Formula & Space group & Method & Magnetic moment [μB/formula unit] \\
\hline
KCdSb & P63/mmc & DFT (PBE) & 0.00 \\